NiRu2Pt8 (C2/m) / DFT-r2SCAN / energy of formation -0.02 eV per atom
Ga2TeS2 (I41md), S self-interstitial / r²SCAN+rVV10 with HSE06 band edges / relaxation energy (hole capture at charge -2) 0.34 eV / mean phonon energy (hole capture at charge -2) 22 meV / lower bound on the Huang Rhys factor (hole capture at charge -2) 15.1 / classical barrier to nonradiative capture (hole capture at charge -2) 2.99 eV / emission peak if radiative (hole capture at charge -2) 2.00 eV
RbLiNb2Se4 (P-3m1) / r²SCAN+rVV10 / volume 20.8 Å³ per atom
Cu2BeSiS4 (I-42m), P incorporated on the Si sublattice / r²SCAN with HSE06 band edges / transition level above valence band (+1/0) 1.20 eV / transition level below conduction band (+1/0) 1.51 eV / transition level above valence band (0/-1) 1.44 eV / transition level below conduction band (0/-1) 1.27 eV / transition level above valence band (-1/-2) 2.58 eV / transition level below conduction band (-1/-2) 0.13 eV
La2NiScO6 (P21/c) / r²SCAN+U / quadrupole coupling size (Ni) 22.7 MHz / highest NQR line (Ni) 11.4 MHz / field gradient Vzz (Sc) -2.37 ×10²¹ V/m² / field gradient's asymmetry (Sc) 0.50 / quadrupole coupling size (Sc) 12.6 MHz / highest NQR line (Sc) 2.63 MHz
Sr2CaMoO6 (P21/c) / DFT-r2SCAN / density 4.90 g/cm³ / energy above competing phases -21 meV/atom / cohesive energy 5.77 eV/atom
Mg3Cu2Zn2P4 (P-3m1) / PET-MAD-S 1.6 (machine-learned potential) / lowest optical phonon at the zone centre (negative if imaginary) 46.09 cm⁻¹
In3Ga4P7 (R3m) / DFT-r2SCAN / hole mass (harmonic mean over directions) 0.221 m_e
C22H15Cl2O6P (P1) / r²SCAN+rVV10 / shear modulus 5.2 GPa / Young's modulus 13.6 GPa / Poisson ratio 0.31 / density 1.56 g/cm³ / hydrostatic bulk modulus 11.7 GPa / universal anisotropy index 2.6
NiAgSn2 (P-3m1) / DFT-r2SCAN / absorption of a small sphere in water (400 to 700 nm) 15 μm²/μm³ / absorption of a small sphere in water (700 to 1350 nm) 4.4 μm²/μm³
FrIrF6 (C2/m) / DFT-r2SCAN / energy above hull 0.0 meV/atom / density 5.62 g/cm³ / formation energy with spin-orbit coupling -2.159 eV/atom
hexagonal BN, Zn interstitial / DD-RSH-CAM / zero phonon line (electron capture at charge +2) 3.60 eV / relaxation energy (electron capture at charge +2) 1.17 eV / mean phonon energy (electron capture at charge +2) 66 meV / lower bound on the Huang Rhys factor (electron capture at charge +2) 17.6 / classical barrier to nonradiative capture (electron capture at charge +2) 1.26 eV / emission peak if radiative (electron capture at charge +2) 2.43 eV